First-principles data

MACE-MPA-0 (machine-learned potential) predicts that anti-CdI2-type Ti2O has a volume of the conventional unit cell (Z = 1) of 36.46 Å³ and a volume per atom of 12.15 Å³. HSE06+D3 predicts that Li3LaAs2 in P-3m1 has a volume of the conventional unit cell of 106.4 Å³, a number of formula units Z of 1 and a volume per atom of 17.73 Å³. r²SCAN+U predicts that rhombohedral OsCoF6 in R-3, no. 148 has a volume of the conventional unit cell (hexagonal axes, 24 atoms) of 304.3 Å³ and a volume per atom of 12.68 Å³. GGA-PBE predicts that ScInN2 in P-4m2 has a volume of the conventional unit cell of 61.31 Å³ and a number of atoms in the cell of 4. GGA-PBEsol predicts that rhombohedral V2WC2 in R-3m, no. 166 has a volume of the conventional unit cell (hexagonal axes) of 158.2 Å³, a number of formula units Z of 3 and a volume per atom of 10.55 Å³. GFN1-xTB (tight binding) gives monoclinic Ga3ScO6 in Cm, no. 8 a volume of the conventional unit cell of 206.7 Å³ and a number of formula units Z of 2. PBE+U predicts that trigonal FeYTeO6 in P-31c, no. 163 has a volume of the conventional unit cell (Z = 2) of 230.2 Å³. r²SCAN+U gives tetragonal MoSrO2 in P4/mmm, no. 123 a volume of the conventional unit cell (4 atoms) of 59.12 Å³. PET-OMAD-S (machine-learned potential) gives orthorhombic AlCu2 in Pnma, no. 62 a volume of the conventional unit cell (12 atoms) of 147.7 Å³. r2SCAN meta-GGA predicts that trigonal In2Zr3C2 in P-3m1, no. 164 has a volume of the conventional unit cell (Z = 1) of 127.0 Å³. r2SCAN meta-GGA predicts that monoclinic Hf2Mg2As3P in Pm, no. 6 has a volume of the conventional unit cell of 160.5 Å³ and a number of formula units Z of 1. r²SCAN+SOC gives hexagonal AuLaGe in P63mc, no. 186 a volume of the conventional unit cell (6 atoms) of 142.9 Å³.